First-principles data

Compound	Symmetry	Theory	Remark	Result
Fe2In	Cmmm	PET-OMat-S (machine-learned potential)	not the ground state	cell volume V (6 atoms) 89.61 Å³; volume per atom 14.93 Å³
trigonal Ba₆RhO	P3̄1m	r2SCAN+rVV10	-	cell volume V (8 atoms) 369.8 Å³
orthorhombic MgSc₂In	Cmcm	HSEsol	-	cell volume V (Z = 4) 348.8 Å³
hexagonal SiO₂	P6₂22	BLYP	-	cell volume V 127.9 Å³; number of atoms in the cell 9
tetragonal Hg₅Cd₅Te₂S₈	P4̄	r2SCAN+rVV10	-	cell volume V 1076 Å³; number of atoms in the cell 40
C8H12O4	P-1	r2SCAN+D3(BJ)	-	cell volume V (24 atoms) 189.8 Å³
LiOH	P4/nmm	LDA	-	cell volume V (Z = 2) 47.71 Å³
tetragonal Co₃Ga	I4/mmm	r²SCAN	-	cell volume V 91.33 Å³; number of formula units Z 2; volume per atom 11.42 Å³
LuSc2InN	P4/mmm	r2SCAN+D3(BJ)-ATM	-	cell volume V 91.75 Å³; number of formula units Z 1
orthorhombic CsKPt₂O₄	Amm2	r²SCAN	-	cell volume V 364.5 Å³; number of atoms in the cell 16
trigonal HfZr₂N₃	P3̄m1	r²SCAN	-	cell volume V 71.40 Å³; number of formula units Z 1
rhombohedral Sr₃HoRhO₆	R3̄c	r2SCAN+rVV10	-	cell volume V (hexagonal axes, 66 atoms) 922.7 Å³
monoclinic Fe₁₀B₃	C2/c	r²SCAN	-	cell volume V (52 atoms) 527.8 Å³
tetragonal Mg₂SiGeAs₄	I4̄	LDA	-	cell volume V 374.3 Å³; number of formula units Z 2
TiZrSeTe3	P3m1	rVV10	-	cell volume V 173.2 Å³; number of formula units Z 1; volume per atom 28.86 Å³
rhombohedral LiMn₂AsO₆	R3	r²SCAN	-	cell volume V (hexagonal axes) 293.7 Å³; number of formula units Z 3; volume per atom 9.790 Å³